α-nickel monosulfide (No. 194) was studied in r²SCAN, where its volume of the conventional unit cell equals 56.16 Å³, its number of atoms in the cell equals 4 and its volume per atom equals 14.04 Å³.